{"formula": "a-B0.7Sc0.3O1.5 in contact with 4H-SiC", "xc": "r²SCAN with hybrid band edges", "remark": "a learned potential made the glass", "valence band offset (barrier for holes) [eV]": 3.293}
{"formula": "GaMg5Sn4", "sg": "P4/mmm", "xc": "r2SCAN", "absorption cross section per particle volume (C_abs/V) for a small sphere immersed in water, 400 to 700 nm [μm²/μm³]": 10, "absorption cross section per particle volume (C_abs/V) for a small sphere immersed in water, 700 to 1350 nm [μm²/μm³]": 2.3}
{"formula": "NaCr5S8", "sg": "Cm", "xc": "r2SCAN", "distance between the nearest chromium and sulfur atoms [Å]": 2.34, "distance between the nearest sodium and sulfur atoms [Å]": 3.01}
{"formula": "Se4SnY5", "sg": "I4/m", "xc": "r²SCAN+rVV10", "ε′(633 nm)": 3.7, "imaginary part of the dielectric function at 633 nm": 5.1}
{"formula": "Ag2CdSe4", "sg": "I41/a", "case": "under 2 GPa pressure", "xc": "HSEsol", "remark": "doubtful: the cell's symmetry or starting geometry may have kept it from a lower structure", "mean atomic volume [Å3/atom]": 21}
{"formula": "AgPtSr4", "sg": "C2/c", "xc": "r2SCAN", "worst-axis ρ0λ [×10⁻¹⁶ Ω m²]": 47.0}
{"formula": "AgPt12Zn3", "sg": "P4/mmm", "xc": "r2SCAN", "interband ε2 averaged over 800–2500 nm": 53}
{"formula": "HfMoS8Sn2", "sg": "C2/m", "xc": "r2SCAN", "frequency of the lowest Γ-point optical mode (negative values denote imaginary frequencies) [cm⁻¹]": -85.65}
{"formula": "CaMnTeO6", "sg": "P312", "xc": "r²SCAN+U", "average spin moment per Mn atom including induced moments [μ_B]": 3}
{"formula": "In3Ir2Mg3", "sg": "P-62m", "xc": "r2SCAN", "mean atomic volume [Å3/atom]": 19}
{"formula": "melt-quenched amorphous ZnO-SnO2-Al2O3-Ga2O3 (molar ratio 46.8:36.3:11.1:5.8)", "xc": "r²SCAN+rVV10", "remark": "a learned potential made the glass; this method failed its lab check; its conductivities tend to be low", "Allen–Feldman thermal conductivity κAF at T = 600 K [W/(m·K)]": 0.933}
{"formula": "ErNi4P2", "sg": "P42/mnm", "xc": "r2SCAN", "elastic stiffness C11 [GPa]": 267, "elastic stiffness C12 [GPa]": 135, "elastic stiffness C13 [GPa]": 147, "elastic stiffness C33 [GPa]": 297, "elastic stiffness C44 [GPa]": 102, "elastic stiffness C66 [GPa]": 94.6}
{"formula": "NdS2Tl", "sg": "R-3m", "xc": "r²SCAN+rVV10", "electron effective mass in the ab plane [m₀]": 0.60, "electron effective mass along the c axis [m₀]": 6.3}
{"formula": "ordered Sr0.5Ca0.5Pt", "sg": "P-6m2", "xc": "r2SCAN", "electronic density of states at the Fermi level N(EF) [per eV per atom]": 0.31}
{"formula": "BiGaO6Sr2(101) slab", "sg": "I4/m", "case": "terminated by a half layer of Ga, with O beneath, from the bulk band edges", "xc": "HSE06", "VBM depth below vacuum [eV]": 6.2}
{"formula": "Zn2Ga3RhO8", "sg": "R-3m", "case": "temperature: 300, bands: hse06, carriers: electrons, doping: 19", "xc": "derived from HSE06 and from r²SCAN's bands fitted to HSE06's (with spin-orbit coupling)", "calculated band-gap energy (incl. SOC) [eV]": 3.45}
{"formula": "F6FeNb", "sg": "Fm-3m", "xc": "rVV10", "remark": "without LO-TO splitting", "maximum zone-center phonon frequency (no LO-TO splitting) [cm⁻¹]": 538}
{"formula": "Rb5Au2I", "sg": "I4/mcm", "xc": "r2SCAN", "principal component of the electric field gradient at the iodine site [×10²¹ V/m²]": 4.91, "asymmetry parameter η of the I EFG tensor": 0.00, "magnitude of e²qQ/h at the I site [MHz]": 81.6, "highest ν_NQR(I) [MHz]": 24.5}
{"formula": "scheelite-type F4SrZn(101) slab", "case": "F-terminated, with Zn beneath", "xc": "r2SCAN", "surface energy per unit area [J/m2]": 0.6}
{"formula": "HfRuAl2", "sg": "F-43m", "xc": "SCAN+rVV10", "remark": "doubtful: the gap is so narrow that the bands may be crossed or inverted", "calculated E_gap [eV]": 0.1}
{"formula": "Ni3Pt0.75Al0.25", "sg": "Pm-3m", "case": "random alloy", "xc": "r2SCAN", "mean abs. μ_spin in Ni spheres [μ_B]": 0.74, "mean abs. μ_spin in Pt spheres [μ_B]": 0.31}
{"formula": "CuP2PdV", "sg": "Pmm2", "xc": "r²SCAN+rVV10", "mean atomic volume [Å3/atom]": 14}
{"formula": "O5TeZn2", "sg": "C2/c", "xc": "r2SCAN", "calculated smallest direct band-gap energy Eg,dir [eV]": 2.01, "calculated band-gap energy (incl. SOC) [eV]": 1.88}
{"formula": "tetragonal AlGaAs2(100) [zincblende (110)] with a tetragonal CuInSe2(110) overlayer", "xc": "HSE06", "remark": "not checked against measurements", "valence band offset ΔEv (positive if lower in AlGaAs2) [eV]": -0.09, "conduction band offset ΔEc (positive if lower in AlGaAs2) [eV]": -1.12}
{"formula": "Ru2Ga3", "sg": "I4/mmm", "xc": "MACE-MPA-0 (machine-learned potential)", "remark": "without LO-TO splitting", "maximum zone-center phonon frequency (no LO-TO splitting) [cm⁻¹]": 212}
{"formula": "FeK6O12W2", "sg": "C2/m", "case": "neutral Va_O center, in the oxygen-rich limit", "xc": "r²SCAN+U", "energy of formation [eV]": 1.1}
{"formula": "EuPb", "sg": "P4/mmm", "xc": "r2SCAN", "wavelength at the reflectance minimum [nm]": 410, "reflectivity at the dip [%]": 45}
{"formula": "LiSiON", "sg": "Pca21", "case": "at 300 K", "xc": "r2SCAN", "κL along a in a single 100 nm grain [W/(m·K)]": 14, "κL along b in a single 100 nm grain [W/(m·K)]": 7.2, "κL along c in a single 100 nm grain [W/(m·K)]": 16}
{"formula": "BaAl2Si2O8", "sg": "P-3", "case": "(10-11) surface, ending in AlO over O, from the bulk band edges", "xc": "HSE06", "surface electron affinity χ [eV]": 1.9}
{"formula": "tetragonal ZnP2(001) with a TiSi2(010) [Cmcm] overlayer", "xc": "r²SCAN+rVV10", "minimum distance across the interface d_min [Å]": 2.56, "dipole-induced potential shift at the interface [eV]": -0.467}
{"formula": "In4La3Si", "sg": "I4/mcm", "xc": "r2SCAN", "avg. Bader charge (La) [e]": 1.38, "avg. Bader charge (In) [e]": -0.69, "avg. Bader charge (Si) [e]": -1.40}
{"formula": "Sb1.8Bi0.2Te3", "sg": "R-3m", "case": "random-alloy phase", "xc": "HSE06", "band gap from the valence band maximum to the conduction band edge near k = (0, 0.07, 1.04) [eV]": 0.57, "band gap from the valence band maximum to the conduction band edge near k = (0.07, 0.07, 0) [eV]": 0.66, "Eg to the CB edge at the BZ-boundary k-point (0.5, 0, 0.5) [eV]": 0.69, "band gap from the valence band maximum to the conduction band edge near k = (0.23, 0, 0.8) [eV]": 0.80}